Calculated properties

TiTaO4 (I41md) / DFT (r2SCAN) / unit cell volume (24 atoms) 271.9 Å³
Pt12NbY3 (P4/mmm) / DFT (r2SCAN) / conventional cell volume 268.8 Å³ / number of formula units Z 1
InScO3 (R-3c) / DFT (LDA) / cell volume V (hexagonal axes) 357.5 Å³ / number of formula units Z 6
Zr2Se2S (C2/m) / r2SCAN+rVV10 / cell volume 438.6 Å³ / number of atoms in the cell 20